1. TiHfNiAu (P4mm, no. 99): LDA unit cell volume (4 atoms) 61.22 Å³